First-principles data

[DFT-r2SCAN] Al3Ni4Zn (P4/mmm): density of electronic states at εF = 0.44 per eV per atom
[r2SCAN+rVV10 shifted to the HSE06 gap] Ag3As11 (Cm): refractive index n (λ → ∞) = 3.55, electronic dielectric constant = 12.6, refractive index n (λ = 589 nm) = 4.73, long-wavelength birefringence = 0.135, Δn at 589 nm = 0.196, photon energy at which the direct absorption coefficient reaches 1 μm⁻¹ = 1.49 eV
[r2SCAN+rVV10] In2S3 (Cm): spontaneous electric polarisation (Ps) = 17.5 μC/cm², ferroelectric switching barrier (upper bound) = 4.9 meV per atom, upper bound on the polar well depth = 4.9 meV per atom, upper bound on the ideal switching field = 3.0 MV/cm, energy of the nonpolar reference structure relative to the polar phase = 4.9 meV per atom
[DFT-HSE06] MgNiO4Pb (Imma): highest Ni on-site moment magnitude within atom-centered spheres = 1.72 Bohr magnetons
[r2SCAN shifted to the HSE06 gap] AgMg2O6W (P21/c): photon energy at which the direct absorption coefficient reaches 10 μm⁻¹ = 1.90 eV, linear absorption coefficient (direct transitions, 589 nm) = 32 per μm, ideal solar cell efficiency for a 0.5 μm thick absorber with direct absorption only = 21.6 %
[r2SCAN shifted to the HSE06 gap] Ba2BrO3Sc (P4/nmm): refractive index n (λ → ∞) = 1.93, electronic dielectric constant = 3.74, refractive index n (λ = 589 nm) = 1.97, long-wavelength birefringence = 0.031, Δn at 589 nm = 0.034, Abbe number (νd) = 38
[MACE-MPA-0 (machine-learned potential)] Cu2GaMn (Fm-3m), starting from the Fm-3m structure: bulk modulus B0 = 113 GPa
[MGGAC] Ag3NbSeTe3 (R3m): mh* (harmonic average over directions) = 0.460 mₑ